Computed values

InGa2AsP2 (Imm2), temperature: 300, carriers: holes, doping: 19 by AMSET in r2SCAN with spin-orbit coupling → mobility of holes at 300 K by AMSET 406 cm²/(V s), Seebeck coefficient with 10¹⁹ holes per cm³ at 300 K by AMSET 206 μV/K, peak power factor with holes at 300 K by AMSET 13.5 μW/(cm K²)
KNbN2 (I-42d), temperature: 300, bands: hse06, carriers: holes, doping: 19 by AMSET (r2SCAN's bands fitted to HSE06's, with spin-orbit coupling) → mobility of holes at 300 K by AMSET 26 cm²/(V s), mobility of holes at 300 K by AMSET along the second-best axis 30 cm²/(V s), share of polar phonons in the pure crystal's scattering of holes at 300 K 88 %, rate at which polar phonons scatter holes in the pure crystal at 300 K 53.8 per ps, mobility with 10¹⁹ holes per cm³ at 300 K by AMSET 23 cm²/(V s), conductivity with 10¹⁹ holes per cm³ at 300 K by AMSET 37 S/cm